W2MoTe4Se2 [P3m1] by r2SCAN+rVV10 and r2SCAN -> strongest infrared line 242 cm-1, strongest infrared line's intensity 287 km/mol, total infrared intensity 452 km/mol, highest polar longitudinal frequency 296 cm-1
Cu2CrS4 [I-42m] by r2SCAN+rVV10 and r2SCAN -> strongest infrared line 477 cm-1, strongest infrared line's intensity 543 km/mol, total infrared intensity 774 km/mol, highest polar longitudinal frequency 487 cm-1
MnSn2(BO3)2 [C2/m] by r2SCAN+U+rVV10 and HSE06 -> strongest infrared line 1295 cm-1, strongest infrared line's intensity 3390 km/mol, total infrared intensity 8664 km/mol, highest polar longitudinal frequency 1403 cm-1
BaCaGe [Pnma] by r²SCAN -> strongest infrared line 79 cm-1, strongest infrared line's intensity 192 km/mol, total infrared intensity 1009 km/mol, highest polar longitudinal frequency 193 cm-1
LaBO3 [Pnma] by r²SCAN -> strongest infrared line 1268 cm-1, strongest infrared line's intensity 1193 km/mol, total infrared intensity 4113 km/mol, highest polar longitudinal frequency 1389 cm-1
CaCuP2O7 [P21/c] by r2SCAN and HSE06 -> strongest infrared line 1103 cm-1, strongest infrared line's intensity 772 km/mol, total infrared intensity 7647 km/mol, highest polar longitudinal frequency 1217 cm-1
Y3AlO6 [Cmc21] by r²SCAN -> strongest infrared line 401 cm-1, strongest infrared line's intensity 725 km/mol, total infrared intensity 7845 km/mol, highest polar longitudinal frequency 800 cm-1
La2CoGeO6 [P21/c] by r2SCAN+U and HSE06 -> strongest infrared line 375 cm-1, strongest infrared line's intensity 1370 km/mol, total infrared intensity 8595 km/mol, highest polar longitudinal frequency 667 cm-1
MgHg2S3 [Cmc21] by r2SCAN+rVV10 and r2SCAN -> strongest infrared line 217 cm-1, strongest infrared line's intensity 348 km/mol, total infrared intensity 2161 km/mol, highest polar longitudinal frequency 379 cm-1
Y2GeRuO8 [C2] by r2SCAN and HSE06 -> strongest infrared line 641 cm-1, strongest infrared line's intensity 1635 km/mol, total infrared intensity 11611 km/mol, highest polar longitudinal frequency 824 cm-1
Zn4O3S [I-42m] by r²SCAN -> strongest infrared line 327 cm-1, strongest infrared line's intensity 1384 km/mol, total infrared intensity 3942 km/mol, highest polar longitudinal frequency 526 cm-1
Ca5Si2O8(SO4) [Pnma] by r²SCAN -> strongest infrared line 912 cm-1, strongest infrared line's intensity 1499 km/mol, total infrared intensity 12289 km/mol, highest polar longitudinal frequency 1188 cm-1